Computed values

| Formula | Symmetry | Theory | Result |
|---|---|---|---|
| HfPtSiP | P4/nmm | MACE-MPA-0 (machine-learned potential) | unit cell volume 129.3 Å³; number of atoms in the cell 8 |
| Li2RhIn intermetallic | F-43m, no. 216 | LDA | unit cell volume (Z = 4) 232.9 Å³ |
| thorium iron carbide ThFeC | P4_2/mmc, no. 131 | r²SCAN | unit cell volume (6 atoms) 104.2 Å³ |
| SrCaCdGa intermetallic | F-43m, no. 216 | HSE | unit cell volume (16 atoms) 466.0 Å³ |
| HfSSe | C2/m, no. 12 | PET-OMat-S+D3(BJ) (machine-learned potential) | unit cell volume (12 atoms) 277.1 Å³ |
| lithium silver lutetium sulfide Li3AgLu4S8 | P-3m1, no. 164 | r²SCAN | unit cell volume (16 atoms) 319.1 Å³ |
| Bi4Mg4Na2KCs | I4mm, no. 107 | GGA-PBEsol | unit cell volume 798.4 Å³; number of formula units Z 2; volume per atom 33.27 Å³ |
| Sr3OSe2 | P-3m1, no. 164 | LDA | unit cell volume (Z = 1) 144.7 Å³ |